HSEsol gives the potassium scandium chloride KScCl3 (P6_3/mmc, #194) a magnetic moment of 0.00 μB/formula unit.

DFT-r2SCAN gives the Ta-Ga compound TaGa (Cmcm, #63) a magnetic moment of 0.00 μB/formula unit.

vdW-DF2 predicts that the Mn-Nb-Co compound MnNbCo4 (F-43m, #216) has a magnetic moment of 7.59 μB/formula unit.

DFT-r2SCAN gives Na3BO3 (P2_1/c, #14) a magnetic moment of 0.00 μB/formula unit.

r2SCAN+U gives the cesium silver iron fluoride CsAgFeF6 (C2/c, #15) a magnetic moment of 0.00 μB/formula unit.

DFT-PBE predicts that V3Pd20B6 (Fm-3m) (remark: another spin order may be lower) has a magnetic moment of 1.7 μB/formula unit.

DFT-HSE06 predicts that Co2NiMgN (P4/mmm) (remark: doubtful: the cell isn't fully relaxed; another spin order may be lower) has a magnetic moment of 3.12 μB/formula unit.

DFT-PBEsol gives Sr2NbO4 (I4/mmm) (remark: the magnetic order is undecided) a magnetic moment of 0.00 μB/formula unit.